Calculated properties

- Ag3PSe4 (space group Pmn21), point defect As_Se, 4b position, fractional coordinates 0.23, 0.64, 0.5: r2SCAN with HSE06 band edges (remark: further charges may be stable) unpaired electron number in the q = 0 state 1, unpaired electron number in the q = -1 state 0.00